| Formula | Space group | Functional | Result |
|---|---|---|---|
| SrPd$_6$Bi$_4$ | P$\bar{6}$m2 | r2SCAN meta-GGA | states at the Fermi level per eV per atom of its element (Sr 4d) 0.38; states at the Fermi level per eV per atom of its element (Pd 4d) 0.29; states at the Fermi level per eV per atom of its element (Bi 6s) 0.063; states at the Fermi level per eV per atom of its element (Bi 6p) 0.50 |
| ZrCrIn$_5$ | P4/mmm | r2SCAN meta-GGA | states at the Fermi level per eV per atom of its element (Zr 4d) 0.76; states at the Fermi level per eV per atom of its element (Cr 3d) 0.51; states at the Fermi level per eV per atom of its element (In 5s) 0.055; states at the Fermi level per eV per atom of its element (In 5p) 0.21 |
| Ca$_2$C$_2$I | P$\bar{1}$ | r2SCAN meta-GGA | states at the Fermi level per eV per atom of its element (Ca 3d) 0.33; states at the Fermi level per eV per atom of its element (C 2p) 0.23; states at the Fermi level per eV per atom of its element (I 5p) 0.018 |
| HfTiAl$_6$ | P4/mmm | r2SCAN meta-GGA | states at the Fermi level per eV per atom of its element (Hf 5d) 0.71; states at the Fermi level per eV per atom of its element (Ti 3d) 1.33; states at the Fermi level per eV per atom of its element (Al 3p) 0.17 |
| BaSrPtAg | F$\bar{4}$3m | r2SCAN meta-GGA | states at the Fermi level per eV per atom of its element (Ba 5d) 0.93; states at the Fermi level per eV per atom of its element (Sr 4d) 0.50; states at the Fermi level per eV per atom of its element (Pt 5d) 0.14; states at the Fermi level per eV per atom of its element (Ag 4d) 0.023 |
| LaAg$_2$IrO$_6$ | P2$_1$/c | r2SCAN meta-GGA | states at the Fermi level per eV per atom of its element (Ag 4d) 0.31; states at the Fermi level per eV per atom of its element (La 5d) 0.069; states at the Fermi level per eV per atom of its element (La 4f) 0.039; states at the Fermi level per eV per atom of its element (Ir 5d) 1.05; states at the Fermi level per eV per atom of its element (O 2p) 0.35 |
| Ba$_3$Rh$_4$Sn$_{16}$ | I4/mmm | r2SCAN meta-GGA | states at the Fermi level per eV per atom of its element (Ba 5d) 0.29; states at the Fermi level per eV per atom of its element (Rh 4d) 0.40; states at the Fermi level per eV per atom of its element (Sn 5s) 0.067; states at the Fermi level per eV per atom of its element (Sn 5p) 0.38 |
| CuMnNbS$_4$ | Imma | r2SCAN meta-GGA | states at the Fermi level per eV per atom of its element (Cu 3d) 0.18; states at the Fermi level per eV per atom of its element (Mn 3d) 0.37; states at the Fermi level per eV per atom of its element (Nb 4d) 0.82; states at the Fermi level per eV per atom of its element (S 3p) 0.24 |
| AuGaTe$_3$ | P$\bar{1}$ | r2SCAN+rVV10 | states at the Fermi level per eV per atom of its element (Au 5d) 0.018; states at the Fermi level per eV per atom of its element (Ga 4s) 0.005; states at the Fermi level per eV per atom of its element (Ga 4p) 0.007; states at the Fermi level per eV per atom of its element (Te 5s) 0.002; states at the Fermi level per eV per atom of its element (Te 5p) 0.052 |
| Y$_2$Cu$_3$Ga$_6$ | P$\bar{6}$2m | r2SCAN meta-GGA | states at the Fermi level per eV per atom of its element (Y 4d) 1.02; states at the Fermi level per eV per atom of its element (Cu 3d) 0.11; states at the Fermi level per eV per atom of its element (Ga 4s) 0.047; states at the Fermi level per eV per atom of its element (Ga 4p) 0.42 |
| Cu3Se4 | C2/m | r2SCAN meta-GGA | states at the Fermi level per eV per atom of its element (Cu 3d) 0.36; states at the Fermi level per eV per atom of its element (Se 4p) 0.60 |
| PaP2 | P4/nmm | r2SCAN meta-GGA | states at the Fermi level per eV per atom of its element (Pa 6d) 0.23; states at the Fermi level per eV per atom of its element (Pa 5f) 1.03; states at the Fermi level per eV per atom of its element (P 3p) 0.16 |
| Ca$_5$GeSi$_2$ | I4/mcm | r2SCAN meta-GGA | states at the Fermi level per eV per atom of its element (Ca 3d) 0.15; states at the Fermi level per eV per atom of its element (Ge 4s) 0.002; states at the Fermi level per eV per atom of its element (Ge 4p) 0.22; states at the Fermi level per eV per atom of its element (Si 3p) 0.38 |
| Yb$_7$Ni$_4$Sn$_{13}$ | P4/m | r2SCAN meta-GGA | states at the Fermi level per eV per atom of its element (Yb 5d) 0.36; states at the Fermi level per eV per atom of its element (Yb 4f) 1.17; states at the Fermi level per eV per atom of its element (Ni 3d) 0.42; states at the Fermi level per eV per atom of its element (Sn 5s) 0.041; states at the Fermi level per eV per atom of its element (Sn 5p) 0.29 |
| ScZrS$_3$ | P2$_1$/m | r2SCAN meta-GGA | states at the Fermi level per eV per atom of its element (Sc 3d) 0.78; states at the Fermi level per eV per atom of its element (Zr 4d) 1.59; states at the Fermi level per eV per atom of its element (S 3p) 0.12 |
| Pd$_{12}$In$_3$Sb | P4/mmm | r2SCAN meta-GGA | states at the Fermi level per eV per atom of its element (Pd 4d) 0.60; states at the Fermi level per eV per atom of its element (In 5s) 0.18; states at the Fermi level per eV per atom of its element (In 5p) 0.17; states at the Fermi level per eV per atom of its element (Sb 5s) 0.041; states at the Fermi level per eV per atom of its element (Sb 5p) 0.28 |
| Sc$_8$HfZr$_2$ | C2/m | r2SCAN meta-GGA | states at the Fermi level per eV per atom of its element (Sc 3d) 1.09; states at the Fermi level per eV per atom of its element (Hf 5d) 0.87; states at the Fermi level per eV per atom of its element (Zr 4d) 1.17 |
| Na$_2$MgIrO$_4$ | P2/m | r2SCAN meta-GGA | states at the Fermi level per eV per atom of its element (Ir 5d) 1.32; states at the Fermi level per eV per atom of its element (O 2p) 0.23 |
| Li$_2$MgIn | Fm$\bar{3}$m | r2SCAN meta-GGA | states at the Fermi level per eV per atom of its element (In 5s) 0.045; states at the Fermi level per eV per atom of its element (In 5p) 0.80 |
| La$_6$GeSb$_2$S$_3$ | C2/m | r2SCAN+rVV10 | states at the Fermi level per eV per atom of its element (La 5d) 0.53; states at the Fermi level per eV per atom of its element (La 4f) 0.085; states at the Fermi level per eV per atom of its element (Ge 4s) 0.001; states at the Fermi level per eV per atom of its element (Ge 4p) 0.15; states at the Fermi level per eV per atom of its element (Sb 5s) 0.001; states at the Fermi level per eV per atom of its element (Sb 5p) 0.10 |
| Zr$_2$TiAgC | P4/mmm | r2SCAN meta-GGA | states at the Fermi level per eV per atom of its element (Zr 4d) 0.64; states at the Fermi level per eV per atom of its element (Ti 3d) 0.85; states at the Fermi level per eV per atom of its element (Ag 4d) 0.12; states at the Fermi level per eV per atom of its element (C 2p) 0.062 |
| Mg$_3$PtIn$_3$ | P6$_3$/mmc | r2SCAN meta-GGA | states at the Fermi level per eV per atom of its element (Pt 5d) 0.15; states at the Fermi level per eV per atom of its element (In 5s) 0.094; states at the Fermi level per eV per atom of its element (In 5p) 0.39 |
| LaSc$_5$Sb$_6$ | C2/m | r2SCAN+rVV10 | states at the Fermi level per eV per atom of its element (La 5d) 0.20; states at the Fermi level per eV per atom of its element (La 4f) 0.033; states at the Fermi level per eV per atom of its element (Sc 3d) 0.18; states at the Fermi level per eV per atom of its element (Sb 5s) 0.001; states at the Fermi level per eV per atom of its element (Sb 5p) 0.086 |
| Hf$_2$ZrCo$_2$Pd$_2$As$_4$ | Pm | r2SCAN meta-GGA | states at the Fermi level per eV per atom of its element (Hf 5d) 0.41; states at the Fermi level per eV per atom of its element (Zr 4d) 0.40; states at the Fermi level per eV per atom of its element (Co 3d) 0.71; states at the Fermi level per eV per atom of its element (Pd 4d) 0.14; states at the Fermi level per eV per atom of its element (As 4s) 0.011; states at the Fermi level per eV per atom of its element (As 4p) 0.12 |